Simulation summary

Ni$_2$PdSn$_4$ (R$\bar{3}$m) by DFT-r2SCAN → worst-axis ρ$_{0λ}$ 25.5 ×10⁻¹⁶ Ω m²
AgAl$_5$La (P4/mmm) by DFT-r2SCAN → worst-axis ρ$_{0λ}$ 23.3 ×10⁻¹⁶ Ω m²
AgTi$_8$Zn$_3$ (P4/mmm) by DFT-r2SCAN → worst-axis ρ$_{0λ}$ 24.3 ×10⁻¹⁶ Ω m²
Ti2Mo2Rh (I4/mmm) by DFT-r2SCAN → worst-axis ρ$_{0λ}$ 54.0 ×10⁻¹⁶ Ω m²
Bi$_2$Cu (C2/m) by r2SCAN+rVV10 → worst-axis ρ$_{0λ}$ 20.4 ×10⁻¹⁶ Ω m²
In$_3$Ir$_2$Mg$_3$Pd (P$\bar{6}$2m) by DFT-r2SCAN → worst-axis ρ$_{0λ}$ 20.1 ×10⁻¹⁶ Ω m²
Pd7AlP2Te2 (I4/mmm) by DFT-r2SCAN → worst-axis ρ$_{0λ}$ 57.0 ×10⁻¹⁶ Ω m²
S$_8$Zr$_5$ (C2/m) by DFT-r2SCAN → worst-axis ρ$_{0λ}$ 121 ×10⁻¹⁶ Ω m²